Simulation summary

| Formula | Symmetry | Case | Theory | Remark | Result |
|---|---|---|---|---|---|
| tetragonal Sr2Pd4In3Bi | P-4m2, no. 115 | - | r²SCAN | - | N(EF) 0.39 per eV per atom |
| Y3PdPt2InSn2 | Amm2 | - | r²SCAN | - | real part of the dielectric function at 633 nm 3.7; imaginary permittivity ε″ at 633 nm 21 |
| (0 0 1)-oriented orthorhombic Cs2ReO3Cl3 surface | Pnma, no. 62 | terminated by CsOCl2 over Cs | r2SCAN+rVV10 | - | direction-averaged surface stress (tensile positive) 0.0 N/m |
| LiYRhAs | F-43m | - | r²SCAN | - | electron effective mass m* 0.65 m0 |
| tetragonal Ag2MgSnS4 | I-4, no. 82 | magnesium antisite on the silver site (Mg_Ag), site 2a at 0 0 0, in the growth that favours it most | r2SCAN with HSE06 band edges | further charges may be stable | defect formation energy with EF halfway between the VBM and CBM 0.29 eV |
| rhombohedral ScTi3Fe8 | R3m, no. 160 | - | r²SCAN | metallic, and in good metals electrons carry most of the heat | ratio of bulk modulus to shear modulus 1.60; speed of longitudinal sound waves 6.24 km/s; vt 3.64 km/s; mean sound velocity vm 4.04 km/s; θD 504 K; amorphous limit of the lattice thermal conductivity 1.3 W/m·K |
| cubic NiCu7 | Fm-3m, no. 225 | - | r²SCAN | - | average Ni Bader charge -0.10 e; average Cu Bader charge 0.01 e |
| PdGaTeO6 | C2/c | - | r²SCAN | - | effective mass of electrons at an angle of 21° to [101] 0.52 m0; effective mass of electrons at an angle of 9° to [10−1] 2.0 m0; conduction-band effective mass along b 2.9 m0 |
| YbMg2 | P63/mmc | - | r²SCAN | - | bare plasma frequency ωpl 3.59 eV; Fermi velocity vF (rms) 4.01 ×10⁵ m/s; interconnect figure of merit ρλ 16.4 ×10⁻¹⁶ Ω m²; smallest principal plasma frequency 3.58 eV; maximum plasma energy ħω_p 3.60 eV; ρ0λ along the best axis 16.3 ×10⁻¹⁶ Ω m² |
| antiperovskite Ni3ZnC | - | - | r²SCAN | - | bare conduction-electron plasma energy Ep 3.68 eV; first (lowest) plasmon energy 16.33 eV; αs (opaque sample) 45 %; VLT (10 nm film) 32 %; mean imaginary part of the interband dielectric function from 800 to 2500 nm 33 |
| rhombohedral cuprous nitrate | R-3c, no. 167 | - | SevenNet-l3i5 (machine-learned potential) | - | atomic volume 10 Å^3/atom |
| tetragonal Y2Pt4CuAl3 | P-4m2, no. 115 | - | r²SCAN | - | ρ × λ (worst axis) 34.1 ×10⁻¹⁶ Ω m² |